Computed values

Crystal, Theory, Remark, Result, measured
GaAs/In0.5Al0.5P on GaAs(110), HSE06+SOC, -, hole barrier from GaAs into In₀.₅Al₀.₅P 0.750 eV; calculated band gap of GaAs 1.30 eV; calculated band gap of In₀.₅Al₀.₅P 2.17 eV, the interface of GaAs with In0.5Al0.5P: valence band offset = 0.62 eV (GaAs's edge is the higher)
Al₀.₁₈₇₅Ga₀.₈₁₂₅N/In₀.₁₈₇₅Al₀.₆₈₇₅Ga₀.₁₂₅N interface (substrate: Al₀.₁₈₇₅Ga₀.₈₁₂₅N(0001)), HSE06+SOC, this method failed a lab check: barrier for holes, hole barrier from Al₀.₁₈₇₅Ga₀.₈₁₂₅N into In₀.₁₈₇₅Al₀.₆₈₇₅Ga₀.₁₂₅N 0.189 eV, -
AlAs₀.₇₅Sb₀.₂₅/AlAs₀.₄₃₇₅Sb₀.₅₆₂₅ interface (substrate: InP(001)), HSE06+SOC, -, hole barrier from AlAs₀.₇₅Sb₀.₂₅ into AlAs₀.₄₃₇₅Sb₀.₅₆₂₅ -0.230 eV; calculated band gap of AlAs₀.₇₅Sb₀.₂₅ 1.500 eV; calculated band gap of AlAs₀.₄₃₇₅Sb₀.₅₆₂₅ 1.480 eV, -
Sr₀.₅Pb₀.₅TiO₃/NaSbO₃ interface (substrate: CaTiO₃(001)), a dielectric-dependent hybrid+SOC, -, hole barrier from Sr₀.₅Pb₀.₅TiO₃ into NaSbO₃ 2.51 eV; calculated band gap of Sr₀.₅Pb₀.₅TiO₃ 2.27 eV; calculated band gap of NaSbO₃ 3.93 eV, -
In₀.₃₁₂₅Ga₀.₆₈₇₅As₀.₃₇₅P₀.₆₂₅/Ge₀.₈₇₅Sn₀.₁₂₅ interface (substrate: Ge(110)), HSE06+SOC, -, hole barrier from In₀.₃₁₂₅Ga₀.₆₈₇₅As₀.₃₇₅P₀.₆₂₅ into Ge₀.₈₇₅Sn₀.₁₂₅ -1.05 eV; calculated band gap of In₀.₃₁₂₅Ga₀.₆₈₇₅As₀.₃₇₅P₀.₆₂₅ 1.60 eV; calculated band gap of Ge₀.₈₇₅Sn₀.₁₂₅ 0.266 eV, -
Al0.8125Ga0.1875As/Si0.09375Ge0.90625 on Ge(110), HSE06+SOC, -, hole barrier from Al₀.₈₁₂₅Ga₀.₁₈₇₅As into Si₀.₀₉₃₇₅Ge₀.₉₀₆₂₅ -1.086 eV; calculated band gap of Al₀.₈₁₂₅Ga₀.₁₈₇₅As 1.959 eV; calculated band gap of Si₀.₀₉₃₇₅Ge₀.₉₀₆₂₅ 0.749 eV, -
Mg₀.₂₅Zn₀.₇₅O/Cd₀.₀₆₂₅Zn₀.₉₃₇₅O interface (substrate: GaN(101̄0)), HSE06+SOC, this method failed a lab check: barrier for holes, hole barrier from Mg₀.₂₅Zn₀.₇₅O into Cd₀.₀₆₂₅Zn₀.₉₃₇₅O -0.273 eV, -
Si₀.₀₃₁₂₅Ge₀.₉₆₈₇₅/AlAs interface (substrate: Ge(110)), HSE06+SOC, -, hole barrier from Si₀.₀₃₁₂₅Ge₀.₉₆₈₇₅ into AlAs 1.246 eV; calculated band gap of Si₀.₀₃₁₂₅Ge₀.₉₆₈₇₅ 0.724 eV; calculated band gap of AlAs 1.967 eV, -
β-In₀.₅Ga₁.₅O₃/β-Al₀.₅In₀.₅GaO₃ interface (substrate: β-Al₀.₅In₀.₅GaO₃(010)), a dielectric-dependent hybrid+SOC, this method failed a lab check: barrier for holes, hole barrier from β-In₀.₅Ga₁.₅O₃ into β-Al₀.₅In₀.₅GaO₃ -0.130 eV, -
β-Al₀.₇₅In₀.₅Ga₀.₇₅O₃/β-Ga₂O₃ interface (substrate: β-Ga₂O₃(001)), a dielectric-dependent hybrid+SOC, this method failed a lab check: barrier for holes, hole barrier from β-Al₀.₇₅In₀.₅Ga₀.₇₅O₃ into β-Ga₂O₃ 0.112 eV, -
GaAs/Al₀.₈₇₅Ga₀.₁₂₅P₀.₇₅Sb₀.₂₅ interface (substrate: GaAs(001)), HSE06+SOC, -, hole barrier from GaAs into Al₀.₈₇₅Ga₀.₁₂₅P₀.₇₅Sb₀.₂₅ 0.308 eV; calculated band gap of GaAs 1.304 eV; calculated band gap of Al₀.₈₇₅Ga₀.₁₂₅P₀.₇₅Sb₀.₂₅ 1.519 eV, -
Zn₀.₅Cd₀.₅Se₀.₁₂₅Te₀.₈₇₅/InAs₀.₇₅P₀.₁₈₇₅Sb₀.₀₆₂₅ interface (substrate: InP₀.₅₆₂₅Sb₀.₄₃₇₅(110)), HSE06+SOC, -, hole barrier from Zn₀.₅Cd₀.₅Se₀.₁₂₅Te₀.₈₇₅ into InAs₀.₇₅P₀.₁₈₇₅Sb₀.₀₆₂₅ -0.160 eV; calculated band gap of Zn₀.₅Cd₀.₅Se₀.₁₂₅Te₀.₈₇₅ 1.469 eV; calculated band gap of InAs₀.₇₅P₀.₁₈₇₅Sb₀.₀₆₂₅ 0.195 eV, -